First-principles data

| Compound | Symmetry | Functional | Result |
|---|---|---|---|
| SnP2Se3S3 | R3, no. 146 | r2SCAN+rVV10 and r2SCAN | electron Fröhlich coupling constant 0.592; electron-polaron binding energy Eb 15 meV; electron-polaron mass m_pol 0.34 m0; Frohlich coupling strength for holes 1.01; polaron binding energy Ep (holes) 25 meV; hole-polaron mass m_pol 1.0 m0 |
| BaBi2F8 | C2/m, no. 12 | r2SCAN | electron Fröhlich coupling constant 5.69; Frohlich coupling strength for holes 6.49; effective LO phonon energy ħω_LO 47 meV |
| AgCuCdSiTe4 | I-4, no. 82 | r2SCAN+rVV10 and r2SCAN | electron Fröhlich coupling constant 0.138; electron-polaron binding energy Eb 2.7 meV; electron-polaron mass m_pol 0.091 m0; Frohlich coupling strength for holes 0.288; polaron binding energy Ep (holes) 5.6 meV; hole-polaron mass m_pol 0.42 m0 |
| hafnium(IV) fluoride (HfF4) | C2/c, no. 15 | r2SCAN | electron Fröhlich coupling constant 4.91; electron-polaron binding energy Eb 318 meV; electron-polaron mass m_pol 4.6 m0; Frohlich coupling strength for holes 9.48; effective LO phonon energy ħω_LO 60 meV |